Computed values

* C15 CaAl₂ (space group Fd-3m): MACE-MPA-0 (a learned potential that was trained on PBE), at its own relaxed structure and not DFT's volume of the unit cell 508.1 Å³, number of formula units Z 8
* C₂HCl₅ (space group Pnma): MACE-MPA-0+D3(BJ) (machine-learned potential) unit cell volume 695.7 Å³, number of formula units Z 4
* Ba₂ZnO₂I₂ (space group C2/m): DFT-PBEsol conventional cell volume 373.5 Å³, number of atoms in the cell 14, volume per atom 26.68 Å³
* Cd5HgZn2Se8 (space group P3m1): PET-OMAD-S (machine-learned potential) unit-cell volume (16 atoms) 428.3 Å³, volume per atom 26.77 Å³
* InGa2SnO6 (space group Pnnm): DFT-r2SCAN cell volume (Z = 2) 237.8 Å³
* BaTa₂O₆ (space group P4/mmm): DFT-PBEsol unit cell volume 126.2 Å³, number of formula units Z 1
* K₃AsS₄ (space group I-43m): DFT-r2SCAN unit-cell volume (16 atoms) 449.9 Å³, volume per atom 28.12 Å³
* Ba3Zn2Pb4 (space group C2/m): PET-OMAD-S (machine-learned potential) cell volume 605.2 Å³, number of atoms in the cell 18